DFT results

When As2 Bi3 Ga3 In2 (Imm2, No. 44) ((001)-plane biaxial strain: +1.5%, cell clamped out of plane) is calculated with SevenNet-0 (machine-learned potential), the strain energy Es is 3.306 meV per atom and the average in-plane stress (σxx + σyy)/2 (tensile > 0) is 1.079 GPa. When PbSiO3 (Pm-3m) (-3% biaxial strain in the (001) plane) is calculated with PET-OMat-S (machine-learned potential), the strain energy Es is 15.59 meV per atom and the average in-plane stress (σxx + σyy)/2 (tensile > 0) is -8.098 GPa. When AgZn2InSe4 (I-42m) (-3% biaxial strain in the (001) plane) is calculated with DFT (PBEsol), the strain energy Es is 8.486 meV per atom and the average in-plane stress (σxx + σyy)/2 (tensile > 0) is -1.877 GPa. We ran r2SCAN-L on rutile SnO₂ (P4₂/mnm, No. 136) (-3.6% equibiaxial strain in (100)) and found that its strain energy Es is 26.73 meV per atom and its average in-plane stress (σxx + σyy)/2 (tensile > 0) is -9.572 GPa. We ran DFT (PBEsol) on Br1 I2 Pt1 (C2/c, No. 15) (+2% equibiaxial strain in (001)) and found that its strain energy Es is 1.784 meV per atom and its average in-plane stress (σxx + σyy)/2 (tensile > 0) is 0.483 GPa. When Al1 As2 B1 (P4̄m2, No. 115) ((001)-plane biaxial strain: +1%, cell clamped out of plane) is calculated with TM, the strain energy Es is 2.387 meV per atom and the average in-plane stress (σxx + σyy)/2 (tensile > 0) is 2.116 GPa. We ran PET-OMat-S (machine-learned potential) on Ta2Mo5 (R-3m) (+2% biaxial strain in the (10-10) plane, other dimensions held) and found that its strain energy Es is 20.65 meV per atom and its average in-plane stress (σxx + σyy)/2 (tensile > 0) is 9.628 GPa. We ran DFT (PBEsol) on stannite Cu2CdSnS4 (I-42m) (-1.2% uniaxial strain along [001]) and found that its strain energy Es is 0.401 meV per atom and its longitudinal stress in uniaxial tension (+) or compression (−) is -0.518 GPa. When Ag1 F1 La1 Sb1 (P4/nmm, No. 129) (-1% uniaxial strain parallel to [001]) is calculated with r2SCAN meta-GGA, the strain energy Es is 0.352 meV per atom and the longitudinal stress in uniaxial tension (+) or compression (−) is -0.456 GPa. When w-BN (P6₃mc, No. 186) (-0.5% equibiaxial strain in (112̄0)) is calculated with DFT (PBEsol), the strain energy Es is 1.064 meV per atom and the average in-plane stress (σxx + σyy)/2 (tensile > 0) is -5.316 GPa. We ran r2SCAN meta-GGA on ordered Sc₀.₅In₀.₂₅Ga₀.₂₅N (P2/m, No. 10) (+0.8% equibiaxial strain in (001)) and found that its strain energy Es is 1.964 meV per atom and its average in-plane stress (σxx + σyy)/2 (tensile > 0) is 3.711 GPa. When O6 Pb2 Sn1 Zr1 (Pmm2, No. 25) (+2% equibiaxial strain in (001)) is calculated with r2SCAN meta-GGA, the strain energy Es is 9.755 meV per atom and the average in-plane stress (σxx + σyy)/2 (tensile > 0) is 5.364 GPa. When InGaZnO4 (R3m) (+4.5% shear strain between [11-20] and [1-100]) is calculated with r2SCAN meta-GGA, the strain energy Es is 4.347 meV per atom and the tangential stress is 2.647 GPa. When HoAl2 (Fd-3m) (+3.6% uniaxial strain along [001], other dimensions held) is calculated with PET-OMat-S (machine-learned potential) (remark: not the ground state), the strain energy Es is 12.48 meV per atom and the longitudinal stress in uniaxial tension (+) or compression (−) is 5.279 GPa. We ran r2SCAN meta-GGA on Ag1 Cu2 Li1 Se4 Zr1 (P4̄2m, No. 111) ([001], [100] shear strain component = +1.5%) and found that its strain energy Es is 0.276 meV per atom and its tangential stress is 0.277 GPa. When L12 Pt₃Ag ((001)-plane biaxial strain: +2.4%, cell clamped out of plane) is calculated with SevenNet-l3i5 (machine-learned potential), the strain energy Es is 21.56 meV per atom and the average in-plane stress (σxx + σyy)/2 (tensile > 0) is 8.274 GPa.